First-principles data

compound & space group & functional & result \\
\hline
CaLa2AlO & P4/mmm, tetragonal & r²SCAN & unit cell volume 122.9 Å³; number of atoms in the cell 5 \\
Rb2TlVO4 & P21/m, monoclinic & PBE+U & cell volume V 345.4 Å³; number of formula units Z 2; volume per atom 21.59 Å³ \\
SrSn(AsO4)2 & C2/m, monoclinic & r²SCAN & unit cell volume (24 atoms) 343.0 Å³; volume per atom 14.29 Å³ \\
ZnN6 & C2 & r²SCAN & cell volume 390.3 Å³; number of atoms in the cell 28; volume per atom 13.94 Å³ \\
MgCdSnSeS2 & Cm, monoclinic & GGA-PBEsol & conventional cell volume 510.8 Å³; number of formula units Z 4 \\
AgCd(NO2)3 & R3 & r²SCAN & volume of the unit cell (hexagonal axes, 33 atoms) 650.8 Å³; volume per atom 19.72 Å³ \\
InAl3N3P & Cm, monoclinic & PET-OMat-S (machine-learned potential) & cell volume (Z = 2) 245.0 Å³ \\
Ag2CdGeTeSe3 & P1, triclinic & r2SCAN+rVV10 & unit cell volume 215.2 Å³; number of atoms in the cell 8 \\
Na5B6C6 & P-31m, trigonal & r²SCAN & volume of the conventional unit cell 168.8 Å³; number of formula units Z 1; volume per atom 9.930 Å³ \\
Ba7I2Cl12 & P-6, hexagonal & r2SCAN+rVV10 & unit-cell volume 648.3 Å³; number of atoms in the cell 21 \\
GaAlAsSb & P3m1, trigonal & r²SCAN & unit-cell volume 104.5 Å³; number of formula units Z 1; volume per atom 26.14 Å³ \\
Cu2NiSiSe2Te2 & C2 & LDA & unit cell volume 346.8 Å³; number of atoms in the cell 16 \\